DFT results

Formula	Space group	Functional	Remark	Result
tetragonal InAs₂AlN₄	P-4m2, No. 115	PET-OMat-S (machine-learned potential)	-	cell volume V 111.6 Å³; number of formula units Z 1; volume per atom 13.95 Å³
cubic Ca-La-In-Sn compound CaLaInSn	F-43m, No. 216	BEEF-vdW	-	cell volume V (Z = 4) 489.2 Å³; volume per atom 30.57 Å³
hexagonal Y-Ni-Cu-Al compound Y₃Ni₂CuAl₃	P-62m, No. 189	r2SCAN	-	cell volume V 164.7 Å³; number of formula units Z 1
orthorhombic europium tin germanide Eu₂Sn₃Ge₄	Cmce, No. 64	PBE+U	-	cell volume V 931.0 Å³; number of formula units Z 4
wurtzite CdTe	P63mc	PBEsol	-	cell volume V 136.9 Å³; number of atoms in the cell 4; volume per atom 34.23 Å³
hexagonal titanium chromium molybdenum nitride Ti₃Cr₂MoN₆	P-6, No. 174	PBEsol	-	cell volume V 115.7 Å³; number of formula units Z 1
triclinic AlLi₂K₃Ge₂S₈	P1, No. 1	r2SCAN	-	cell volume V (16 atoms) 424.2 Å³; volume per atom 26.51 Å³
orthorhombic cesium sodium gold oxide Cs₂NaAuO₂	Ibam, No. 72	r2SCAN	-	cell volume V 563.8 Å³; number of formula units Z 4
trigonal SnTl₂As₂Se₆	P-3, No. 147	r2SCAN+rVV10	-	cell volume V (11 atoms) 311.0 Å³
tetragonal Cu-Ga-Sn compound CuGaSn	P4/nmm, No. 129	PET-MAD-S 1.6 (machine-learned potential)	-	cell volume V (6 atoms) 114.6 Å³
trigonal HfTiCN	P3m1, No. 156	PET-OMat-S (machine-learned potential)	-	cell volume V (Z = 1) 45.88 Å³
trigonal W₄S₅Se₃	P3m1, No. 156	GFN1-xTB (tight binding)	-	cell volume V 212.3 Å³; number of atoms in the cell 12
monoclinic Hg₃ZnCd₆Se₂Te₈	C2, No. 5	PBE	doubtful: it relaxed to a cell whose proportions differ from the given one's by over 8%	cell volume V 1374 Å³; number of formula units Z 2
hexagonal Y-Ga-Sn compound YGaSn	P6/mmm, No. 191	AM05	-	cell volume V (Z = 2) 137.5 Å³
rhombohedral chromium niobium carbide CrNbC₂	R-3m, No. 166	rSCAN	-	cell volume V (hexagonal axes, 12 atoms) 122.9 Å³
hexagonal Ca-La-Ag compound CaLa₂Ag₆	P6/mmm, No. 191	HSE06	-	cell volume V (Z = 1) 225.7 Å³
tetragonal Pd-Bi compound Pd₈Bi	I4/mmm, No. 139	r2SCAN	-	cell volume V 285.3 Å³; number of formula units Z 2
tetragonal Ir-In-Al compound Ir₅InAl₄	P4/mmm, No. 123	LDA	-	cell volume V 138.5 Å³; number of atoms in the cell 10
monoclinic potassium copper sulfide KCu₃S₂	C2/m, No. 12	PET-MAD-S 1.6 (machine-learned potential)	-	cell volume V (Z = 4) 427.5 Å³
monoclinic GeSbTe₃	P2₁/m, No. 11	r2SCAN+rVV10	-	cell volume V (Z = 2) 301.6 Å³; volume per atom 30.16 Å³
tetragonal Sc-Fe-Ru-Pd compound Sc₈FeRu₃Pd₄	I4/mmm, No. 139	r2SCAN	-	cell volume V 540.5 Å³; number of atoms in the cell 32
Ba3CuAg2O6	C2/m	r2SCAN	-	cell volume V (24 atoms) 388.9 Å³
tetragonal Cu-Al compound Cu₃Al	I4/mmm, No. 139	r2SCAN	-	cell volume V (Z = 2) 96.40 Å³
hexagonal yttrium niobium oxide YNb₃O₆	P6₃/mcm, No. 193	r2SCAN	-	cell volume V (20 atoms) 255.2 Å³; volume per atom 12.76 Å³
BeV2In2	Cmce	PBE	-	cell volume V 673.2 Å³; number of atoms in the cell 40
Li2F	P-3m1	r2SCAN	-	cell volume V 35.54 Å³; number of atoms in the cell 3
monoclinic PuSrGeO₅	C2/c, No. 15	r2SCAN	-	cell volume V 491.2 Å³; number of formula units Z 4; volume per atom 15.35 Å³
trigonal lanthanum aluminum manganese oxide La₃Al₅MnO₁₄	P321, No. 150	PBE+U	-	cell volume V (23 atoms) 289.1 Å³
Mg6SiGe3	Amm2	SevenNet-l3i5 (machine-learned potential)	-	cell volume V (20 atoms) 398.9 Å³
SrZnPd2Ga	I-4m2	rVV10	-	cell volume V 210.6 Å³; number of formula units Z 2
WRu2Pt	Amm2	revTPSS	-	cell volume V 228.2 Å³; number of formula units Z 4
CaLu2Te4	P2/m	r2SCAN+rVV10	-	cell volume V 230.4 Å³; number of atoms in the cell 7